{"formula": "Cs2PuBr2Cl4", "sg": "I4/mmm", "xc": "r²SCAN+U", "DOS-weighted average of E − E_VBM over occupied Br 4p states [eV]": -1.03, "Cl 3p orbital occupancy per atom": 5.4, "DOS-weighted average of E − E_VBM over occupied Cl 3p states [eV]": -1.64}
{"formula": "TlHg3Sb2Br3", "sg": "Pbcm", "xc": "r²SCAN+rVV10", "DOS-weighted average of E − E_VBM over occupied Sb 5s states [eV]": -9.22, "Sb 5p orbital occupancy per atom": 3.7, "DOS-weighted average of E − E_VBM over occupied Sb 5p states [eV]": -2.47, "Br 4p orbital occupancy per atom": 5.6, "DOS-weighted average of E − E_VBM over occupied Br 4p states [eV]": -1.99}
{"formula": "Ba2InSbS5", "sg": "Cmc21", "xc": "r²SCAN+rVV10", "DOS-weighted average of E − E_VBM over occupied Sb 5s states [eV]": -7.88, "Sb 5p orbital occupancy per atom": 2.3, "S 3p orbital occupancy per atom": 5.0, "DOS-weighted average of E − E_VBM over occupied S 3p states [eV]": -2.31}
{"formula": "LiTl2AgSe4", "sg": "I-4", "xc": "r²SCAN+rVV10", "DOS-weighted average of E − E_VBM over occupied Se 4p states [eV]": -2.21}